Calculated properties

PtSeSn [Pca21]
functional: r2SCAN with spin–orbit coupling
remark: The undoped crystal's own electrons and holes change the coefficient by 10 μV/K or more up to 10¹⁹ per cm³ at 600 K and up to 10²⁰ at 900 K, and the second set's often at heavier doping and lower temperature too. Those values, of which some even have their sign reversed, hang on the gap, and on giving electrons and holes the same relaxation time. r2SCAN usually makes a gap too narrow. HSE06 gives these bands a gap of 0.67 eV
intrinsic thermopower at 300 K: -283 uV/K
intrinsic thermopower at 600 K: -144 uV/K
intrinsic thermopower at 900 K: -97 uV/K

Li3LaPu2S6 [C2/m]
functional: r2SCAN meta-GGA
average electron effective mass: 29.00 m₀

Li3Ni3Sn2 [R3m], 119Sn Mössbauer spectrum
functional: r2SCAN meta-GGA
average Mössbauer isomer shift (IS) referenced to CaSnO3 or SnO2: 1.55 mm/s

Al5Ta4 [I4/mmm], (110) surface, 12.5 Å film
functional: LDA (VWN)
remark: doubtful: it includes the strain energy of another functional's geometry
surface formation energy: 2.7 J/m^2

BeS4Te2Zn5 [P3m1]
functional: DFT (PBEsol)
average electron effective mass: 0.15 m₀

Ce3K4S8Zr [R-3m]
functional: r2SCAN+rVV10
magnetisation μ0M: 0.11 T
electron spin polarisation at εF: 95 %

CsHNaP [P3m1]
functional: TM
remark: doubtful: it includes the strain energy of another functional's geometry
formation energy per atom: -0.4 eV/atom

Fe3IrPt4 [Pmma]
functional: r2SCAN meta-GGA
N(EF): 0.56 per eV per atom

HgNd2O4 [C2/m], (001) surface, O-terminated, with Hg beneath, from the bulk band edges
functional: HSE06 hybrid DFT
remark: 4f levels left out
valence band maximum below the vacuum level: 6.9 eV

Al3GaN4 [Pm], H_{i} defect
functional: HSE06 hybrid DFT
(+1/-1) thermodynamic transition level above the valence band edge: 3.04 eV
(+1/-1) thermodynamic transition level below the conduction band edge: 1.89 eV

As2Cd2PSbSi2 [C2]
functional: mBEEF
calculated smallest direct gap: 1.101 eV

AsC2S3Y6 [C2/m]
functional: r2SCAN meta-GGA
abs. cross section per particle volume (small sphere in water, 400–700 nm): 11 μm²/μm³
abs. cross section per particle volume (small sphere in water, 700–1350 nm): 8.6 μm²/μm³

hafnium zirconate [P4/nmm]
functional: r2SCAN meta-GGA
average volume per atom: 11 A^3/atom

GeSb2Se4 [R-3m]
functional: r2SCAN+rVV10
remark: has imaginary modes; may be too low, without LO-TO splitting
maximum phonon wavenumber: 211 cm⁻¹

MoNb2V3 [R-3m]
functional: r2SCAN meta-GGA
abs. cross section per particle volume (small sphere in water, 400–700 nm): 9.2 μm²/μm³
abs. cross section per particle volume (small sphere in water, 700–1350 nm): 2.6 μm²/μm³

AgPS [Pnma]
functional: r2SCAN with spin–orbit coupling
remark: The undoped crystal's own electrons and holes change the coefficient by 10 μV/K or more up to 10¹⁹ per cm³ at 600 K and up to 10²⁰ at 900 K, and the second set's often at heavier doping and lower temperature too. Those values, of which some even have their sign reversed, hang on the gap, and on giving electrons and holes the same relaxation time. r2SCAN usually makes a gap too narrow. HSE06 gives these bands a gap of 0.89 eV
σc/τ (undoped, 300 K): 0.0012 ×10¹⁸ per Ω m s
σc/τ (undoped, 600 K): 0.087 ×10¹⁸ per Ω m s
σc/τ (undoped, 900 K): 0.41 ×10¹⁸ per Ω m s